Formula & Space group & Functional & Remark & Result \\
\hline
Ga$_5$CuIrLa & Imm2 & DFT (r2SCAN) & - & elastic modulus c$_{11}$ 144 GPa; elastic modulus c$_{12}$ 76.5 GPa; elastic modulus c$_{13}$ 57.9 GPa; elastic modulus c$_{22}$ 167 GPa; elastic modulus c$_{23}$ 84.3 GPa; elastic modulus c$_{33}$ 146 GPa \\
Os$_2$Zr$_4$C & Fd-3m & DFT (r2SCAN) & - & elastic modulus c$_{11}$ 302 GPa; elastic modulus c$_{12}$ 140 GPa; elastic modulus c$_{44}$ 87.6 GPa \\
Pd$_2$GdO$_4$ & I4$_1$/a & DFT (r2SCAN) & - & elastic modulus c$_{11}$ 228 GPa; elastic modulus c$_{12}$ 130 GPa; elastic modulus c$_{13}$ 127 GPa; elastic modulus c$_{33}$ 341 GPa; elastic modulus c$_{44}$ 63.8 GPa; elastic modulus c$_{66}$ 67.1 GPa \\
B$_2$CuO$_{16}$S$_4$ & P$\bar{1}$, triclinic & DFT (r2SCAN) & - & elastic modulus c$_{45}$ -0.8 GPa; elastic modulus c$_{46}$ 8.1 GPa; elastic modulus c$_{56}$ -2.2 GPa \\
Cu$_2$Mg$_3$Sc$_2$ & Cmmm & DFT (r2SCAN) & elastically unstable & elastic modulus c$_{44}$ -5.2 GPa; elastic modulus c$_{55}$ 37.5 GPa; elastic modulus c$_{66}$ 53.5 GPa \\
TbNiC2 & Amm2 & DFT (r2SCAN) & - & elastic modulus c$_{44}$ 140 GPa; elastic modulus c$_{55}$ 97.1 GPa; elastic modulus c$_{66}$ 87.6 GPa \\
HgAg$_2$GeSe$_2$S$_2$ & C2 & r2SCAN+rVV10 and r2SCAN & - & elastic modulus c$_{44}$ 14.4 GPa; elastic modulus c$_{55}$ 11.5 GPa; elastic modulus c$_{66}$ 19.5 GPa; elastic modulus c$_{15}$ -4.9 GPa; elastic modulus c$_{25}$ -1.4 GPa; elastic modulus c$_{35}$ 5.2 GPa \\
Sn2OF5 & C2/m & DFT (r2SCAN) & - & elastic modulus c$_{44}$ 23.9 GPa; elastic modulus c$_{55}$ 28.2 GPa; elastic modulus c$_{66}$ 9.9 GPa; elastic modulus c$_{15}$ 25.4 GPa; elastic modulus c$_{25}$ -4.7 GPa; elastic modulus c$_{35}$ -3.2 GPa \\